La2MgIrO6 (P21/c), (010) surface, ending in half a plane of O over half a plane of O, La, O, MgIr, O, La and 2 O by DFT-r2SCAN => isotropic part of the surface stress tensor (positive for tension) 0.4 N/m
Na₂SbTe₄Y (P2/m), fixed Na₂LaSbTe₄ cell by DFT-PBEsol (remark: doubtful) => static k value 37
YNbO2(TeO3)2 (Cmce) by DFT-r2SCAN (remark: has imaginary modes) => most negative phonon frequency -72 cm⁻¹, highest lattice vibrational frequency 949 cm⁻¹
CsRbSb₂Sn₂ (P3m1) by r²SCAN+rVV10 => ΔHf -0.4 eV atom⁻¹
AuNi₆Zn₂ (C2/m) by DFT-r2SCAN => DOS(EF) (with SOC) 0.92 per eV per atom
Cu₆MgO₈ (Fm-3m) by DFT-r2SCAN => K0 149 GPa
K₂Na₂PoTe (P4mm), superlattice with 1/1 periodicity by PET-MAD-S 1.6 (machine-learned potential) => K0 17 GPa
baddeleyite-type HfO₂, complex formed by a N-for-O substitution and an In-for-Hf substitution by PBE0 => (4+/3+) transition level above the valence band 1.11 eV, (3+/1+) transition level above the valence band 1.98 eV, (1+/2−) transition level above the valence band 2.49 eV
Nb₂O₆Ta (P4₂/mnm) by DFT-r2SCAN => K0 243 GPa
BaMnO₆SrW (F-43m) by r²SCAN+U => net magnetic moment μ 0.0 Bohr magnetons per atom
CaO₃ (Aea2) by r²SCAN shifted to the HSE06 gap => refractive index in the long-wavelength limit 1.71, ion-clamped dielectric constant 2.92, refractive index at 589 nm 1.73, Δn(λ → ∞) 0.066, Δn at 589 nm 0.070, Abbe's number 51
C₂Nb₂Ta (R-3m) by DFT-r2SCAN => ΔHf -0.7 eV atom⁻¹
NPtSc₃ (Pnma) by DFT-r2SCAN => partial DOS of Sc 3d states at EF per eV and Sc atom 1.07, partial DOS of Pt 5d states at EF per eV and Pt atom 0.16, partial DOS of N 2p states at EF per eV and N atom 0.039
orthorhombic BaNi₂P₄ by r²SCAN + SOC (remark: The undoped crystal's own electrons and holes change the coefficient by 10 μV/K or more up to 10²¹ per cm³ at 300 K, up to 10²¹ at 600 K and up to 10²¹ at 900 K, and the second set's often at heavier doping and lower temperature too. Those values hang on the overlap, and on giving electrons and holes the same relaxation time. r2SCAN can close a real gap. HSE06 gives these bands no gap) => relaxation-time-normalized electrical conductivity of the undoped crystal at room temperature 250 ×10¹⁸ per Ω m s, relaxation-time-normalized electrical conductivity of the undoped crystal at 600 K 250 ×10¹⁸ per Ω m s, relaxation-time-normalized electrical conductivity of the undoped crystal at 900 K 250 ×10¹⁸ per Ω m s
amorphous silicon zinc oxide (Si₀.₇₂Zn₀.₂₈O₁.₇₂) by r²SCAN+rVV10 (remark: a learned potential made the glass) => optical dielectric constant 2.37, εs 5.64
Al₂As₂O₉Rb₂ (P-1) by DFT-HSE06 => calculated minimum direct energy gap 5.86 eV, calculated band gap with SOC 5.82 eV